DFT-HSE06 run on BaSrGa2Ge2 (P4mm) finished: unit-cell volume = 166.3 Å³, number of formula units Z = 1
DFT-HSE06 run on MnV5B8 (C2) (remark: doubtful) finished: volume of the unit cell = 233.9 Å³, number of formula units Z = 2
PET-OMAD-S (machine-learned potential) run on rock-salt ScAs (Fm-3m) finished: unit-cell volume = 158.5 Å³, number of formula units Z = 4, volume per atom = 19.81 Å³
DFT-r2SCAN run on Sn3GeO8 (Cmmm) finished: volume of the unit cell (24 atoms) = 273.8 Å³
MS0 run on K2TlPO4 (I-42m) finished: volume of the unit cell (Z = 2) = 288.7 Å³
DFT-PBEsol run on Hf3TiIn (Imm2) finished: volume of the unit cell = 205.1 Å³, number of formula units Z = 2
DFT-PBEsol run on TiCoSn (P6_3/mmc) finished: volume of the conventional unit cell = 90.49 Å³, number of atoms in the cell = 6
PET-OMAD-S (machine-learned potential) run on MoTiN (Pmn21) finished: unit-cell volume (Z = 2) = 70.37 Å³
DFT-PBE run on Ag5CuIn2 (Pmm2) finished: unit-cell volume = 146.1 Å³, number of formula units Z = 1
DFT-PBEsol run on CaS3 (Aea2) finished: conventional cell volume = 340.5 Å³, number of formula units Z = 4
EAM (force field) run on PtNiAl (P3m1) (remark: doubtful: it relaxed to a cell whose proportions differ from the given one's by over 8%) finished: unit cell volume = 41.53 Å³, number of atoms in the cell = 3
r2SCAN+U run on PdV2O6 (P-1) finished: cell volume = 124.0 Å³, number of formula units Z = 1, volume per atom = 13.78 Å³
PET-OMat-S (machine-learned potential) run on SrMnIrP2 (I-4m2) finished: cell volume V = 181.0 Å³, number of formula units Z = 2
r2SCAN+rVV10 run on AgIn3As2Se2 (P-4m2) finished: conventional cell volume (Z = 1) = 223.1 Å³
r2SCAN+D3(BJ) run on C3NH5Br (P-1) finished: volume of the conventional unit cell = 210.2 Å³, number of atoms in the cell = 20, volume per atom = 10.51 Å³
DFT-PBEsol run on NaC (P-62m) finished: volume of the unit cell = 193.5 Å³, number of atoms in the cell = 12